DFT results

monoclinic Ta2Nb7 intermetallic (C2/m), (010) surface plane, 7.0 Å film
functional: DFT (r2SCAN)
N(E) within ~0.2 eV of EF: 1.234 states/eV per atom

CaCuO2 (P4/mmm)
functional: WC
N(E) within ~0.2 eV of EF: 0.177 states/eV per atom
mean carrier speed at the Fermi energy: 6.655 10⁵ m/s

hexagonal scandium platinum zinc silicide (Sc3PtZn3Si2) (P-62m), (10-10) surface plane, 22.5 Å film
functional: DFT (r2SCAN)
N(E) within ~0.2 eV of EF: 0.353 states/eV per atom

orthorhombic NiSi2P3 (Imm2)
functional: vdW-DF-C09
N(E) within ~0.2 eV of EF: 0.230 states/eV per atom

Cu3InC (Pm-3m), on the lattice of Ni3InC
functional: hybrid DFT (HSE06)
N(E) within ~0.2 eV of EF: 0.179 states/eV per atom

Zr6C2N (P42/mnm), (101) surface, 9.5 Å film
functional: DFT (PBEsol)
N(E) within ~0.2 eV of EF: 0.762 states/eV per atom

TiPtNi2Si4 (Pm), -1% uniaxial strain along [001]
functional: WC
N(E) within ~0.2 eV of EF: 0.571 states/eV per atom
strain energy: 0.460 meV atom⁻¹
uniaxial normal stress (compression negative): -1.120 GPa

monoclinic manganese aluminum boride (MnAlB) (C2/m), (010) surface plane, 4.4 Å film
functional: DFT (PBEsol)
N(E) within ~0.2 eV of EF: 0.569 states/eV per atom
spin polarization ratio near the Fermi energy: -46.06 %
largest atomic spin magnetic moment: 2.083 Bohr magnetons